Simulation summary

At the r²SCAN+D4 level, cubic AuSrP in P2_13 shows a cell volume V (12 atoms) of 286.3 Å³. According to HSE06+D3, MoS2 in P63/mmc has a cell volume V of 100.4 Å³ and a number of atoms in the cell of 6. At the PET-OMat-S (machine-learned potential) level, monoclinic Au8Pd8PtRuBa6 in P2 shows a cell volume V of 531.0 Å³ and a number of formula units Z of 1. According to PET-OMAD-S (machine-learned potential), orthorhombic HfGe3O8 in Cmmm has a cell volume V (Z = 2) of 244.3 Å³. At the DFT-PBEsol level, rhombohedral Ni2Ru3 in R-3m shows a cell volume V (hexagonal axes) of 185.8 Å³, a number of atoms in the cell of 15 and a volume per atom of 12.38 Å³. At the DFT-PBEsol level, tetragonal Al5Cu2Ti in I4/mmm shows a cell volume V (16 atoms) of 227.0 Å³. At the WC level, MgZnSe2 in P-4m2 shows a cell volume V of 96.81 Å³ and a number of atoms in the cell of 4. According to PET-OMat-S (machine-learned potential), monoclinic ZnB2O4 in C2/c has a cell volume V (Z = 4) of 238.5 Å³. According to hybrid DFT (HSE06), Cs3AsF6 in Fm-3m has a cell volume V (40 atoms) of 925.4 Å³. According to DFT-PBEsol, Sr-åkermanite (MgSr2Si2O7) has a cell volume V of 330.7 Å³ and a number of formula units Z of 2. At the r²SCAN+rVV10 level, orthorhombic CuSr4NaSb2Te2 in Pmmn shows a cell volume V (20 atoms) of 639.0 Å³. According to DFT (r2SCAN), monoclinic WBa2O3F4 in Cc has a cell volume V of 629.6 Å³ and a number of formula units Z of 4. At the r²SCANh level, PbCaF4 in I41/amd shows a cell volume V of 366.2 Å³ and a number of atoms in the cell of 24. According to DFT (r2SCAN), TiV2C3 in Immm has a cell volume V (12 atoms) of 111.2 Å³ and a volume per atom of 9.270 Å³. At the DFT-PBEsol level, monoclinic Al3V2Nb in C2/m shows a cell volume V of 176.7 Å³, a number of atoms in the cell of 12 and a volume per atom of 14.72 Å³. According to DFT (r2SCAN), monoclinic IrTh2Ge2 in C2/m has a cell volume V (Z = 4) of 469.6 Å³ and a volume per atom of 23.48 Å³.